Simulation summary

Calculations on La5Mo4O16 (space group No. 1) with r2SCAN+U yield a total magnetic moment of 3.0 μB per formula unit.
With r2SCAN+U, we obtain for As2BMoO9 (space group No. 103) (remark: the magnetic order is undecided) a total magnetic moment of 0.00 μB/formula unit.
With DFT-r2SCAN, we obtain for AuRu2Y3 (space group No. 123) a total magnetic moment per formula unit of 0.00 μB.
Calculations on Cd3Re(H2PO3)8·4H2O (space group No. 1) with DFT-r2SCAN (remark: the magnetic order is undecided) yield a magnetic moment of 1.00 μB per formula unit.
Calculations on CoCsS3Yb (space group No. 63) with r2SCAN+rVV10 yield a net magnetic moment per f.u. of 0.00 Bohr magnetons.
Calculations on Ca4As6O19 (space group I23) with HSEsol yield a net magnetic moment of 0.00 μB per formula unit.
Calculations on Ta27Fe24Si (space group R-3m) with DFT-r2SCAN yield a net moment of 0.00 μB/formula unit.
With r2SCAN+U, we obtain for pyrochlore Ca2O7Sb2 a net moment of 0.00 μB/formula unit.
Calculations on Ba2Be2HfO6 (space group No. 12) with DFT-r2SCAN yield a total spin moment of 0.00 μB per formula unit.
Calculations on BaCu2GeSe4 (space group No. 154) with HSEsol yield a total spin moment of 0.00 μB per formula unit.
With DFT-r2SCAN, we obtain for H7Mg2Sc (space group No. 139) a total magnetic moment per formula unit of 0.00 μB.
With DFT-r2SCAN, we obtain for CNiSc2Zn (space group No. 123) a magnetic moment per formula unit of 0.00 μB.
With PBE+U, we obtain for Na2Fe2B2O7 (space group P-31c) a magnetic moment of 0.00 μB/formula unit.
With PBEsol+SOC, we obtain for L21 AlCo2Nb a net moment of 1.99 μB/formula unit.
Calculations on AgF6K2Mn (space group No. 225) with DFT (LDA) (remark: another spin order may be lower) yield a total spin moment per formula unit of 4.0 μB.
With DFT-r2SCAN, we obtain for Cu2TaO4 (space group Cc) a total magnetic moment per formula unit of 0.25 μB.
With DFT-r2SCAN, we obtain for Sc2Zr2OsPt3 (space group Pn-3m) a total magnetic moment of 0.00 μB/formula unit.
With r2SCAN+rVV10, we obtain for MgRu2Se5 (space group No. 194) a net magnetic moment per f.u. of 0.00 Bohr magnetons.
With DFT-r2SCAN, we obtain for SrLaTa2O3N3 (space group P1) a net magnetic moment of 0.00 μB per formula unit.
Calculations on Mn5Pt3 (space group No. 123) with DFT-r2SCAN (remark: another spin order may be lower) yield a net moment per formula unit of 19.92 μB.
With DFT-r2SCAN, we obtain for MnFe11B6 (space group Fmm2) a net moment of 28.35 μB/formula unit.
With DFT-r2SCAN, we obtain for B2O5Zn2 (space group No. 2) a net moment of 0.00 μB/formula unit.
Calculations on Cu2Mo2Te5 (space group No. 11) with r2SCAN+rVV10 yield a total magnetic moment of 0.00 μB/formula unit.
With DFT-r2SCAN, we obtain for Fe12Mn17 (space group No. 217) a net magnetic moment per f.u. of 5.97 Bohr magnetons.
Calculations on Be3Te4Zn (space group No. 31) with DFT-r2SCAN yield a net moment per formula unit of 0.00 μB.
Calculations on Fe2V (space group No. 164) with DFT-PBE (remark: another spin order may be lower) yield a total spin moment per formula unit of 1.81 μB.
Calculations on CuNi4Tb (space group No. 187) with DFT-r2SCAN (remark: 4f moments left out) yield a net magnetic moment per f.u. of 1.25 Bohr magnetons.
With DFT-r2SCAN, we obtain for Gd3O4 (space group No. 14) a total magnetic moment per formula unit of 1.8 μB.
With r2SCAN+rVV10, we obtain for Bi8Te7 (space group C2/m) a total magnetic moment of 0.00 μB per formula unit.
With r2SCAN+rVV10, we obtain for Nb2PtAl3 (space group P63/mmc) a total magnetic moment of 0.00 μB per formula unit.
With DFT-HSE06, we obtain for LaNiO6I (space group P312) (remark: other calculations of this phase find no net moment) a net moment of 2.00 μB/formula unit.
With DFT-HSE06, we obtain for N2O6Sr (space group No. 205) a net moment per formula unit of 0.00 μB.